Calculated properties

With DD-RSH-CAM, we obtain for Ca2PtSe [R-3m] (on the lattice of Ba2PtSe) a theoretical Eg (direct) of 1.720 eV.
Calculations on TiCoPtGa [F-43m] with r2SCAN+SOC yield an orbital moment μL of Ti for spins parallel to the a axis of 0.011 Bohr magnetons, an orbital moment μL of Co for spins parallel to the a axis of 0.029 Bohr magnetons and an orbital moment μL of Pt for spins parallel to the a axis of 0.016 Bohr magnetons.
Calculations on CaLa2NiSr [P4/mmm, no. 123] with r2SCAN meta-GGA yield a real permittivity ε′ at 633 nm of -6.7 and a dielectric loss factor ε″ at 633 nm wavelength of 17.
With r2SCAN meta-GGA, we obtain for NiPt [P4/nmm, no. 129] a N(EF) with SOC of 0.80 per eV per atom and an atomization energy per atom with SOC of 4.91 eV/atom.
With r2SCAN meta-GGA, we obtain for Al3GeIrSnY3 [P-6, no. 174] (uniaxial strain ε = -1.5% along [11-20]) an average Poisson strain of 0.366 %.
With r2SCAN meta-GGA, we obtain for Sb on Si's site next to interstitial H in diamond cubic Si [Fd-3m] an association energy (Sb_Si^1+ + H_i^1+ -> (Sb_Si-H_i)^2+, energy released on pairing) of -0.43 eV and an association energy (Sb_Si^1+ + H_i^1- -> (Sb_Si-H_i)^0, energy released on pairing) of 0.99 eV.
With r2SCAN+rVV10, we obtain for C17H6F4I2N2O [P-1, no. 2] a convex hull distance ΔE_hull of 361 meV atom⁻¹, a cohesive energy of the solid of 5.31 eV/atom, a density of 2.41 g/cm3 and a ΔEf with SOC of -0.189 eV/atom.
With r2SCAN meta-GGA, we obtain for AuNiSc2 [P4/mmm, no. 123] a CIE 1976 lightness of 65, an a* coordinate in CIELAB color space of 3, a CIE b* of 0.00 and a CIELAB chroma of 3.
Calculations on Sr3Pd2Zn4 [C2/m] with r2SCAN meta-GGA yield a single-crystal elastic constant C44 of 18.5 GPa, a single-crystal elastic constant C55 of 17.2 GPa, a single-crystal elastic constant C66 of 20.1 GPa, a single-crystal elastic constant C15 of -0.6 GPa, a single-crystal elastic constant C25 of -8.9 GPa and a single-crystal elastic constant C35 of -2.2 GPa.
With r2SCAN meta-GGA, we obtain for potassium lanthanum hexacyanoferrate(II) [P-31c, no. 163] a bulk modulus B of 31 GPa.
Calculations on Al substituting for Sb in antimony trioxide [Pccn, no. 56] (under the most favorable growth conditions for the defect) with r2SCAN with HSE06 band edges (remark: further charges may be stable) yield a formation energy for EF in the middle of the band gap of 1.52 eV.
Calculations on crystalline MgTa on amorphous ZrO2 with 2 O/nm² between them with r2SCAN with HSE06 band edges (remark: a learned potential made the glass; doubtful) yield a barrier height ΦBp of 4.417 eV.
Calculations on CoTa3 [P4/mmm, no. 123] with SOGGA (remark: without LO-TO splitting) yield a highest phonon wavenumber at q = 0 (without LO–TO splitting) of 206 1/cm.
Calculations on Cu8Ru [I4/mmm, no. 139] with r2SCAN meta-GGA yield a DOS near EF (about ±0.2 eV) of 0.644 states/eV per atom.
Calculations on Co2Sb2ScTa [Pmn21, no. 31] with r2SCAN meta-GGA yield a Vzz(Sc) of 0.95 ×10²¹ V/m², an electric field gradient asymmetry η at the scandium nucleus of 0.30, a magnitude of CQ(Sc) of 5.04 MHz, a max. NQR freq. (Sc) of 1.07 MHz, a Vzz(Ta) of -3.01 ×10²¹ V/m² and an electric field gradient asymmetry η at the tantalum nucleus of 0.54.
Calculations on barium cuprate [P3121, no. 152] with r2SCAN+U yield a Vzz(Ba) of -7.93 ×10²¹ V/m², an electric field gradient asymmetry η at the barium nucleus of 0.91, a magnitude of CQ(Ba) of 45.2 MHz, a max. NQR freq. (Ba) of 25.5 MHz, a Vzz(Cu) of 11.9 ×10²¹ V/m² and an electric field gradient asymmetry η at the copper nucleus of 0.52.
Calculations on holes in Li2BeSiO4 [C2221] with HSE06+SOC yield a largest ratio of power factor to scattering time at 300 K of 10 ×10¹⁰ W/(m K² s), a largest ratio of power factor to scattering time at 600 K of 26 ×10¹⁰ W/(m K² s) and a largest ratio of power factor to scattering time at 900 K of 33 ×10¹⁰ W/(m K² s).
With HSE06 hybrid DFT, we obtain for Rb2La2CeO6 [C2/m] a theoretical band gap Eg of 4.3 eV.
Calculations on CaN2Zr [R-3m, no. 166] with Meep, on r2SCAN with the gap of HSE06 yield an efficiency of one zone of a flat lens at a wavelength of 365 nm of 13 %.
With r2SCAN meta-GGA, we obtain for IrNiO4 [Cmmm, no. 65] a heat of formation of -1.0 eV/atom.
Calculations on Hf2Mo [C2/m] with GGA-PBEsol yield a minimum optical phonon frequency ω_min at the Γ point (imaginary modes negative) of 92.88 1/cm.
Calculations on BeCsDyTe3 [Cmcm, no. 63] with HSE06 hybrid DFT (remark: 4f levels left out) yield a theoretical smallest valence-to-conduction band separation at the same k-point of 2.07 eV and a bandgap calculated with spin–orbit coupling (SOC) of 1.75 eV.
With HSE06 hybrid DFT, we obtain for O12Sm2Te3 [P-3m1, no. 164] (remark: 4f levels left out) a theoretical band gap Eg of 4.1 eV.
Calculations on MgNiO7P2 [P-1, no. 2] with r2SCAN+U yield a Mg-projected ⟨ωph⟩ of 311 1/cm, a Ni-projected ⟨ωph⟩ of 209 1/cm, a P-projected ⟨ωph⟩ of 652 1/cm and an O-projected ⟨ωph⟩ of 536 1/cm.